DFT results

At the r2SCAN level, orthorhombic Nb1 Ta2 Ti5 [Fmm2] shows a states at the Fermi level per eV per atom of its element (Ti 3d) of 1.11, a states at the Fermi level per eV per atom of its element (Ta 5d) of 0.89 and a states at the Fermi level per eV per atom of its element (Nb 4d) of 1.06.
According to r2SCAN, monoclinic Ca2 Hf1 N4 Ta1 [P2/m] has a states at the Fermi level per eV per atom of its element (Ca 3d) of 0.15, a states at the Fermi level per eV per atom of its element (Hf 5d) of 0.22, a states at the Fermi level per eV per atom of its element (Ta 5d) of 0.61 and a states at the Fermi level per eV per atom of its element (N 2p) of 0.077.
According to r2SCAN, Pd2AgAu [P4/mmm] has a states at the Fermi level per eV per atom of its element (Pd 4d) of 0.63, a states at the Fermi level per eV per atom of its element (Ag 4d) of 0.068 and a states at the Fermi level per eV per atom of its element (Au 5d) of 0.17.
At the r2SCAN level, CaIrAs [Cmcm] shows a states at the Fermi level per eV per atom of its element (Ca 3d) of 0.19, a states at the Fermi level per eV per atom of its element (Ir 5d) of 0.30, a states at the Fermi level per eV per atom of its element (As 4s) of 0.015 and a states at the Fermi level per eV per atom of its element (As 4p) of 0.18.
According to r2SCAN, triclinic Al2 Ni13 [P-1] has a states at the Fermi level per eV per atom of its element (Ni 3d) of 1.03 and a states at the Fermi level per eV per atom of its element (Al 3p) of 0.20.
According to r2SCAN, La2FePtSi4 [Amm2] has a states at the Fermi level per eV per atom of its element (La 5d) of 0.69, a states at the Fermi level per eV per atom of its element (La 4f) of 0.099, a states at the Fermi level per eV per atom of its element (Fe 3d) of 1.52, a states at the Fermi level per eV per atom of its element (Pt 5d) of 0.29 and a states at the Fermi level per eV per atom of its element (Si 3p) of 0.25.
According to r2SCAN, orthorhombic Ca1 Ge1 Pd1 [Pnma] has a states at the Fermi level per eV per atom of its element (Ca 3d) of 0.33, a states at the Fermi level per eV per atom of its element (Pd 4d) of 0.27, a states at the Fermi level per eV per atom of its element (Ge 4s) of 0.040 and a states at the Fermi level per eV per atom of its element (Ge 4p) of 0.70.
At the r2SCAN level, tetragonal Cu4 In1 Pd5 [P4/mmm] shows a states at the Fermi level per eV per atom of its element (Pd 4d) of 0.19, a states at the Fermi level per eV per atom of its element (Cu 3d) of 0.14, a states at the Fermi level per eV per atom of its element (In 5s) of 0.042 and a states at the Fermi level per eV per atom of its element (In 5p) of 0.27.
According to r2SCAN, rhombohedral Cu1 La1 Pd4 Sn2 [R-3m] has a states at the Fermi level per eV per atom of its element (La 5d) of 0.87, a states at the Fermi level per eV per atom of its element (La 4f) of 0.087, a states at the Fermi level per eV per atom of its element (Pd 4d) of 0.26, a states at the Fermi level per eV per atom of its element (Cu 3d) of 0.14, a states at the Fermi level per eV per atom of its element (Sn 5s) of 0.059 and a states at the Fermi level per eV per atom of its element (Sn 5p) of 0.61.
At the r2SCAN level, Y2Cr4Ge3C3 [C2/c] shows a states at the Fermi level per eV per atom of its element (Y 4d) of 0.17, a states at the Fermi level per eV per atom of its element (Cr 3d) of 0.29, a states at the Fermi level per eV per atom of its element (Ge 4s) of 0.026, a states at the Fermi level per eV per atom of its element (Ge 4p) of 0.15 and a states at the Fermi level per eV per atom of its element (C 2p) of 0.046.
At the r2SCAN level, tetragonal Ba2 La1 Rh1 [P4/nmm] shows a states at the Fermi level per eV per atom of its element (Ba 5d) of 0.69, a states at the Fermi level per eV per atom of its element (La 5d) of 0.50, a states at the Fermi level per eV per atom of its element (La 4f) of 0.051 and a states at the Fermi level per eV per atom of its element (Rh 4d) of 0.12.
According to r2SCAN, orthorhombic Ga2 La3 Si1 [Pnma] has a states at the Fermi level per eV per atom of its element (La 5d) of 0.73, a states at the Fermi level per eV per atom of its element (La 4f) of 0.060, a states at the Fermi level per eV per atom of its element (Ga 4s) of 0.012, a states at the Fermi level per eV per atom of its element (Ga 4p) of 0.37 and a states at the Fermi level per eV per atom of its element (Si 3p) of 0.14.
According to r²SCAN+rVV10, orthorhombic Br5 Na2 Sn1 [Cmcm] has a states at the Fermi level per eV per atom of its element (Sn 5s) of 0.55, a states at the Fermi level per eV per atom of its element (Sn 5p) of 0.098 and a states at the Fermi level per eV per atom of its element (Br 4p) of 0.23.
According to r2SCAN, CaYZn2 [Fm-3m] has a states at the Fermi level per eV per atom of its element (Ca 3d) of 0.44, a states at the Fermi level per eV per atom of its element (Y 4d) of 1.00 and a states at the Fermi level per eV per atom of its element (Zn 3d) of 0.009.
At the r2SCAN level, CaIn4Ga2 [P4/nbm] shows a states at the Fermi level per eV per atom of its element (Ca 3d) of 0.36, a states at the Fermi level per eV per atom of its element (In 5s) of 0.082, a states at the Fermi level per eV per atom of its element (In 5p) of 0.20, a states at the Fermi level per eV per atom of its element (Ga 4s) of 0.042 and a states at the Fermi level per eV per atom of its element (Ga 4p) of 0.20.
According to r2SCAN, Zr2FePd9 [P4/mmm] has a states at the Fermi level per eV per atom of its element (Zr 4d) of 0.19, a states at the Fermi level per eV per atom of its element (Fe 3d) of 0.39 and a states at the Fermi level per eV per atom of its element (Pd 4d) of 0.043.
At the r2SCAN level, tetragonal Bi1 Pd9 Pt2 [P4/mmm] shows a states at the Fermi level per eV per atom of its element (Pd 4d) of 0.92, a states at the Fermi level per eV per atom of its element (Pt 5d) of 1.41, a states at the Fermi level per eV per atom of its element (Bi 6s) of 0.093 and a states at the Fermi level per eV per atom of its element (Bi 6p) of 0.30.
According to r2SCAN, orthorhombic Ir1 Ni4 Zn3 [Pmma] has a states at the Fermi level per eV per atom of its element (Ni 3d) of 0.87, a states at the Fermi level per eV per atom of its element (Ir 5d) of 1.55 and a states at the Fermi level per eV per atom of its element (Zn 3d) of 0.014.
At the r2SCAN level, La3Mg2Zn [P4/mmm] shows a states at the Fermi level per eV per atom of its element (La 5d) of 1.46, a states at the Fermi level per eV per atom of its element (La 4f) of 0.12 and a states at the Fermi level per eV per atom of its element (Zn 3d) of 0.019.
At the r2SCAN level, rhombohedral Co3 Fe4 [R-3m] shows a states at the Fermi level per eV per atom of its element (Fe 3d) of 0.33 and a states at the Fermi level per eV per atom of its element (Co 3d) of 0.26.
At the r²SCAN+rVV10 level, Rb2Pu2SnSe6 [C2/m] shows a states at the Fermi level per eV per atom of its element (Pu 6d) of 0.033, a states at the Fermi level per eV per atom of its element (Pu 5f) of 0.13, a states at the Fermi level per eV per atom of its element (Sn 5s) of 0.050, a states at the Fermi level per eV per atom of its element (Sn 5p) of 0.002 and a states at the Fermi level per eV per atom of its element (Se 4p) of 0.026.
According to r2SCAN, tetragonal ordered BaMg<sub>2</sub>Ga<sub>1.5</sub>Al<sub>0.5</sub> [P-4m2] has a states at the Fermi level per eV per atom of its element (Ba 5d) of 0.76, a states at the Fermi level per eV per atom of its element (Ga 4s) of 0.035, a states at the Fermi level per eV per atom of its element (Ga 4p) of 0.94 and a states at the Fermi level per eV per atom of its element (Al 3p) of 0.62.
At the r2SCAN level, triclinic Co1 Fe1 S8 Ti4 [P-1] shows a states at the Fermi level per eV per atom of its element (Co 3d) of 0.33, a states at the Fermi level per eV per atom of its element (Fe 3d) of 0.47, a states at the Fermi level per eV per atom of its element (Ti 3d) of 0.97 and a states at the Fermi level per eV per atom of its element (S 3p) of 0.078.
According to r2SCAN, Y2ZnB2 [Cmmm] has a states at the Fermi level per eV per atom of its element (Y 4d) of 0.94, a states at the Fermi level per eV per atom of its element (Zn 3d) of 0.015 and a states at the Fermi level per eV per atom of its element (B 2p) of 0.28.
According to r2SCAN, Ga2Sn [Fd-3m] has a states at the Fermi level per eV per atom of its element (Ga 4s) of 0.12, a states at the Fermi level per eV per atom of its element (Ga 4p) of 0.28, a states at the Fermi level per eV per atom of its element (Sn 5s) of 0.093 and a states at the Fermi level per eV per atom of its element (Sn 5p) of 0.41.
According to r²SCAN+U, TlCoTc2O8 [C2/m] has a states at the Fermi level per eV per atom of its element (Tl 6s) of 0.006, a states at the Fermi level per eV per atom of its element (Tl 6p) of 0.047, a states at the Fermi level per eV per atom of its element (Co 3d) of 0.39, a states at the Fermi level per eV per atom of its element (Tc 4d) of 0.66 and a states at the Fermi level per eV per atom of its element (O 2p) of 0.13.
According to r2SCAN, tetragonal Al2 Nb1 Pt9 [P4/mmm] has a states at the Fermi level per eV per atom of its element (Nb 4d) of 0.22, a states at the Fermi level per eV per atom of its element (Pt 5d) of 0.45 and a states at the Fermi level per eV per atom of its element (Al 3p) of 0.11.
According to r2SCAN, orthorhombic Al2 Au10 Ba1 [Fmmm] has a states at the Fermi level per eV per atom of its element (Ba 5d) of 0.25, a states at the Fermi level per eV per atom of its element (Au 5d) of 0.057 and a states at the Fermi level per eV per atom of its element (Al 3p) of 0.23.
According to r2SCAN, YRuSb2 [P4/nmm] has a states at the Fermi level per eV per atom of its element (Y 4d) of 0.36, a states at the Fermi level per eV per atom of its element (Ru 4d) of 0.37, a states at the Fermi level per eV per atom of its element (Sb 5s) of 0.020 and a states at the Fermi level per eV per atom of its element (Sb 5p) of 0.21.
According to r2SCAN, tetragonal Cu1 Ge2 Ir1 Y1 [I-4m2] has a states at the Fermi level per eV per atom of its element (Y 4d) of 0.91, a states at the Fermi level per eV per atom of its element (Ir 5d) of 1.11, a states at the Fermi level per eV per atom of its element (Cu 3d) of 0.25, a states at the Fermi level per eV per atom of its element (Ge 4s) of 0.045 and a states at the Fermi level per eV per atom of its element (Ge 4p) of 0.41.
According to r2SCAN, MoCrB [Pnma] has a states at the Fermi level per eV per atom of its element (Mo 4d) of 0.67, a states at the Fermi level per eV per atom of its element (Cr 3d) of 1.07 and a states at the Fermi level per eV per atom of its element (B 2p) of 0.087.
At the r2SCAN level, trigonal Au4 In3 Y2 [P-3m1] shows a states at the Fermi level per eV per atom of its element (Y 4d) of 0.61, a states at the Fermi level per eV per atom of its element (Au 5d) of 0.079, a states at the Fermi level per eV per atom of its element (In 5s) of 0.075 and a states at the Fermi level per eV per atom of its element (In 5p) of 0.36.